Computed values

tetragonal RhTiZr₂ (P4/mmm) by DFT (LDA) -> unit cell volume 70.85 Å³, number of atoms in the cell 4
cubic HfTl₂I₆ (Fm3̄m) by DFT-PBE -> unit cell volume (36 atoms) 1550 Å³, volume per atom 43.06 Å³
rhombohedral AuYSTe (R3̄m) by r2SCAN+D3(BJ) -> unit cell volume (hexagonal axes) 600.7 Å³, number of formula units Z 6
triclinic MgAgLiSiSe₃Te (P1) by r2SCAN+SOC -> unit cell volume 206.0 Å³, number of formula units Z 1, volume per atom 25.75 Å³
monoclinic VTiAgO₅ (P2₁/c) by r2SCAN+rVV10 -> unit cell volume (Z = 4) 414.1 Å³
rhombohedral ScOBr (scandium oxybromide) (R3̄m) by r2SCAN+rVV10 -> unit cell volume (hexagonal axes, 18 atoms) 318.6 Å³
monoclinic SnGeSi₄As₈ (Pm) by PET-MAD-S 1.6 (machine-learned potential) -> unit cell volume 352.8 Å³, number of atoms in the cell 14
tetragonal Rh₅ScSb (P4/mmm) by DFT (r2SCAN) -> unit cell volume 114.2 Å³, number of formula units Z 1